DFT results

A (10-10)-oriented surface of Hf2Zr7 (P-62m) (7.5 Å film) was studied in r2SCAN+SOC, where its work function equals 4.12 eV.
Within r2SCAN+rVV10, Rh4Ta (I4/mmm) is found to have a volume of 14.4 Å³ per atom.
Within HSE06 with spin–orbit coupling, conduction-band electrons in Ga2Se5 (I4/m) is found to have a Seebeck coefficient at 900 K (doping 1e+18 per cm³) of -695 μV/K, a Seebeck coefficient at 900 K (doping 1e+19 per cm³) of -497 μV/K, a Seebeck coefficient at 900 K (doping 1e+20 per cm³) of -304 μV/K and a Seebeck coefficient at 900 K (doping 1e+21 per cm³) of -132 μV/K.
Within r2SCANh, MoNb17O36Ti6 (P1) is found to have a computed band gap of 0.99 eV.
Within LAK, AuCa2CuP2 (P-6m2) (-1% biaxial strain in the (10-10) plane) is found to have a density of states within about 0.2 eV of the Fermi level of 0.146 states/eV per atom.
Within r2SCAN+rVV10, AgBr4Ca (P21/c) is found to have a net moment of 0.00 μB per atom.
Within DFT-r2SCAN, O4RhTa (I41md) is found to have a computed least direct gap with spin-orbit coupling of 1.34 eV.
A (110)-oriented surface of Ag3KTe2 (C2/m) (4.3 Å film) was studied in DFT-HSE06, where its surface electron affinity equals 2.36 eV.
Ba3P4Zn2 (C2/m) was studied in r2SCAN+rVV10, where its bulk modulus equals 52 GPa.
Ca2Ni3 (P4332) was studied in DFT-r2SCAN, where its net moment equals 0.15 μB per atom.
a-B2O3 on 4H-SiC was studied in dielectric-dependent PBE0 (remark: a learned potential made the glass), where its computed insulator gap equals 10.4 eV.
CaFH3K2 (Immm) was studied in DFT-r2SCAN, where its energy above hull equals 26 meV/atom, its cohesive energy equals 2.86 eV/atom and its density equals 1.72 g/cm³.
MnS2 (P21/m) (double counting: fixed, bands: r2scan, kelvin: 600) was studied in r2SCAN+DMFT at 600 K with a fixed double counting, where its magnetic ions' share of the states at the poorer edge of the gap by DMFT, taken as 0 if there is no gap or a wide band sets it equals 0.00 %.
Within rev-vdW-DF2, a two-dimensional crystal of BiHfTe (two layers, parallel, Te over Te) is found to have a density of states within about 0.2 eV of the Fermi level of 0.452 states/eV per atom and a binding energy of the two layers of 0.440 J/m².
ordered Zr0.5Ti0.5S3 (Pm) (+5.4% shear strain between [010] and [001]) was studied in r2SCAN+D3(BJ) (remark: without LO-TO splitting), where its top optical phonon equals 576 cm⁻¹.
Within DFT-r2SCAN, the Dy 3d XPS peak of hexagonal Dy2O3 (reference: dysprosium, in space group 194) is found to have a binding energy shift of -0.65 eV, an initial state part of the shift of -3.20 eV and a screening part of the shift of 2.54 eV.
Within DFT-r2SCAN, Ni4GeSi3 (Pm) is found to have a unscreened plasma energy of free electrons of 5.37 eV, a least unscreened plasma energy over polarisations of 4.86 eV, a lowest plasmon of 20.56 eV, a sunlight absorbed by an opaque piece of 46 %, a daylight through a 10 nm film of 21 % and a width of hyperbolic range of 0.00 eV.
C8H14O6 (P21) was studied in r2SCAN+rVV10, where its electron density of states mass equals 16 m_e, its effective density of conduction states at 300 K equals 1.6e+21 per cm³, its distance to the next conduction band equals 0.00 eV, its hole mass equals 4.7 m_e, its hole density of states mass equals 4.6 m_e and its effective density of valence states at 300 K equals 2.5e+20 per cm³.
Within r2SCAN+rVV10 with HSE06 band edges, O_As in ordered InAs0.875P0.125 (F-43m) (site 4a at 0 0 0, in the growth that favours it most) (remark: further charges may be stable) is found to have a formation energy with Fermi level at valence band top (charge +1) of 1.15 eV and a formation energy with Fermi level at valence band top (charge 0) of 1.68 eV.
Within Boltzmann equation in r2SCAN, with S's mass set to 14, ZnInPS (R3m) (temperature: 300, mass of: S, mass: 14.0) is found to have a mean lattice thermal conductivity at 300 K by the Boltzmann equation in r2SCAN, with one element's mass changed of 16.01 W/(m K), a lattice thermal conductivity in its best direction at 300 K by the Boltzmann equation in r2SCAN, with one element's mass changed of 17.45 W/(m K), a lattice thermal conductivity in its worst direction at 300 K by the Boltzmann equation in r2SCAN, with one element's mass changed of 15.29 W/(m K), a ratio of the best direction's lattice thermal conductivity to the worst's at 300 K by the Boltzmann equation in r2SCAN, with one element's mass changed of 1.14, a mean lattice thermal conductivity with one isotope of each element at 300 K by the Boltzmann equation in r2SCAN, with one element's mass changed of 16.38 W/(m K) and a mean width of the phonons, as a share of their frequency, at 300 K by the Boltzmann equation in r2SCAN, with one element's mass changed of 1.30 %.
Within DFT-PBEsol, Bi_Si (site 2 of 5) in Si5Sn2 (C2/m) (1 in 30) (remark: doubtful) is found to have a net spin moment of the cell of 0.239 μB and a largest spin moment on one atom of 0.021 μB.
Ag6CuZn5 (Immm) was studied in DFT-r2SCAN, where its resistivity times mean free path along worst axis equals 9.72 ×10⁻¹⁶ Ω m².
Ac5O12Pd2 (C2/m) was studied in DFT-r2SCAN, where its volume equals 16.7 Å³ per atom.
AgS2V (P63/mmc) was studied in DFT-HSE06, where its computed band gap equals 0.15 eV.